DFT results

- Cu3Co4Ge2 (space group P-3m1): PET-OMat-S (machine-learned potential) unit cell volume 104.7 Å³, number of formula units Z 1, volume per atom 11.63 Å³
- Pt2PdCs2S4 (space group Fmmm, no. 69): r²SCAN+rVV10 unit cell volume 941.0 Å³, number of formula units Z 4
- W5Ge3 (space group I4/mcm, no. 140): PBEsol unit cell volume 479.8 Å³, number of atoms in the cell 32, volume per atom 15.00 Å³
- Al2Nb5C3 (space group R-3m, no. 166): PBEsol unit cell volume (hexagonal axes) 409.5 Å³, number of atoms in the cell 30
- TaLaNaKO5 (space group P4/nmm, no. 129): r²SCAN unit cell volume 278.5 Å³, number of atoms in the cell 18
- TiCdO2Cl2 (space group Pmm2, no. 25): MACE-MPA-0+D3(BJ) (machine-learned potential) unit cell volume (6 atoms) 110.9 Å³, volume per atom 18.49 Å³
- LuAlO3 (LuAP) (space group R-3c, no. 167): PBE unit cell volume (hexagonal axes) 301.3 Å³, number of formula units Z 6
- PbTlCe (space group P6_3/mmc, no. 194): PBE unit cell volume 181.3 Å³, number of formula units Z 2
- Zn2HgMg2Se5 (space group I-4m2, no. 119): r²SCAN+rVV10 unit cell volume (20 atoms) 502.0 Å³
- Sn2Cu3Si3P6 (space group I-43m, no. 217): r²SCAN unit cell volume 1007 Å³, number of formula units Z 4
- C6H6N4O4 (space group P-1, no. 2): r²SCAN+rVV10 unit cell volume (40 atoms) 350.8 Å³
- BaMgBiH (space group P4/nmm): HSE06 unit cell volume 212.4 Å³, number of formula units Z 2